First-principles data

Compound & Symmetry & Theory & Remark & Result \\
\hline
LiZn$_{2}$ScO$_{4}$ & Ama2 & MACE-MPA-0 (machine-learned potential) & - & unit cell volume 398.7 Å³; number of formula units Z 4 \\
BaAl2SnO6 & R32 & r²SCAN & - & unit cell volume (hexagonal axes) 330.7 Å³; number of formula units Z 3 \\
MgV$_{47}$N$_{24}$ & Cm & r²SCAN & - & unit cell volume (Z = 2) 1493 Å³; volume per atom 10.37 Å³ \\
Pb2TiMoO6 & I4/m & vdW-DF2 & - & conventional cell volume 272.4 Å³; number of formula units Z 2; volume per atom 13.62 Å³ \\
simple cubic Se & Pm-3m & LDA & - & conventional cell volume 21.15 Å³; number of atoms in the cell 1 \\
Y3AgGa2 & P4/mmm & PBEsol & - & conventional cell volume 133.7 Å³; number of formula units Z 1 \\
PbSnO$_{3}$ & P4mm & rev-vdW-DF2 & - & volume of the unit cell 69.93 Å³; number of atoms in the cell 5 \\
TaWRu3Co3 & P4mm & r²SCAN & - & unit cell volume (8 atoms) 103.6 Å³ \\
Ti6Cd2C & Fm-3m & r²SCAN & - & cell volume V (Z = 4) 590.3 Å³; volume per atom 16.40 Å³ \\
fcc La & Fm-3m & PET-OMat-S (machine-learned potential) & - & unit-cell volume 146.6 Å³; number of atoms in the cell 4 \\
A-type Y$_{2}$O$_{3}$ & - & r²SCAN & - & volume of the unit cell 67.65 Å³; number of atoms in the cell 5; volume per atom 13.53 Å³ \\
GeSi5 & I-4m2 & r²SCAN & - & cell volume V (12 atoms) 245.9 Å³ \\
Mg2Co10As3P & C2 & PBEsol & - & cell volume V (32 atoms) 395.0 Å³ \\
K$_{2}$WCl$_{4}$I$_{2}$ & I4/mmm & vdW-DF3-opt2 & - & unit cell volume 535.7 Å³; number of formula units Z 2; volume per atom 29.76 Å³ \\
Ga$_{2}$B$_{3}$As$_{3}$Sb$_{2}$ & Imm2 & r²SCAN & - & volume of the conventional unit cell (Z = 2) 380.3 Å³ \\
In2Sn7 & P-31m & PET-MAD-S 1.6 (machine-learned potential) & - & volume of the conventional unit cell (Z = 1) 242.1 Å³ \\
tetragonal Fe2PtNiN & P4/mmm, no. 123 & rVV10 & - & cell volume 57.91 Å³; number of atoms in the cell 5; volume per atom 11.58 Å³ \\
MoFeCoGe & F-43m & r²SCAN+rVV10 & - & volume of the unit cell 198.8 Å³; number of formula units Z 4; volume per atom 12.42 Å³ \\
CrWMo$_{2}$Pt$_{8}$ & I4/mmm & MACE-MPA-0 (machine-learned potential) & - & unit-cell volume 367.0 Å³; number of atoms in the cell 24; volume per atom 15.29 Å³ \\
TiCu & R-3m & SevenNet-l3i5 (machine-learned potential) & - & volume of the conventional unit cell (hexagonal axes, 6 atoms) 89.59 Å³ \\
CaPt3Al2 & P6/mmm & PBEsol & - & unit cell volume (6 atoms) 104.4 Å³ \\
Zr$_{4}$V$_{4}$Ge$_{3}$Si & Cmcm & r²SCAN & - & unit cell volume 814.1 Å³; number of formula units Z 4 \\
pyrochlore AgTaO$_{3}$ & Fd-3m & SevenNet-0+D3(BJ) (machine-learned potential) & - & volume of the conventional unit cell 1140 Å³; number of formula units Z 16 \\
TlHHfF$_{6}$ & P1 & PBEsol & doubtful & unit cell volume (9 atoms) 163.8 Å³ \\
Li2TlIO6 & R3 & r²SCAN & - & unit cell volume (hexagonal axes, 30 atoms) 332.4 Å³ \\
ordered GaP$_{0.2}$As$_{0.8}$ & I-4m2 & r²SCAN & - & volume of the unit cell (20 atoms) 444.5 Å³ \\
Ti4Cr & I4/m & HSE03 & - & unit cell volume 160.6 Å³; number of formula units Z 2 \\
Sr$_{5}$Ni$_{8}$Co$_{10}$O$_{36}$ & P-1 & r²SCAN+U & - & unit cell volume 709.8 Å³; number of atoms in the cell 59; volume per atom 12.03 Å³ \\
Ag$_{9}$Au & P4/mmm & PET-OMat-S (machine-learned potential) & - & volume of the unit cell 178.5 Å³; number of atoms in the cell 10 \\
KLaGeS4 & P21 & r²SCAN & - & cell volume (Z = 2) 380.7 Å³ \\
Al$_{2}$SeSCl$_{2}$ & Pm & rev-vdW-DF2 & - & unit cell volume (6 atoms) 147.7 Å³ \\
alpha-TiO & - & PET-OMat-S (machine-learned potential) & - & volume of the unit cell 217.3 Å³; number of atoms in the cell 20 \\